Calculated properties

Formula & Symmetry & Functional & Result \\
\hline
Cs3LiVS5 & #12 & PBE & cell volume (Z = 4) 1395 Å³; volume per atom 34.87 Å³ \\
MnTe (manganese telluride) & #194 & MACE-MPA-0 (machine-learned potential) & unit cell volume 95.69 Å³; number of atoms in the cell 4 \\
antifluorite lithium sulfide & - & MACE-MPA-0+D3(BJ) (machine-learned potential) & unit cell volume (Z = 4) 174.8 Å³; volume per atom 14.57 Å³ \\
Yb2GeS4 & P21/m & r2SCAN & unit cell volume 312.8 Å³; number of atoms in the cell 14; volume per atom 22.34 Å³ \\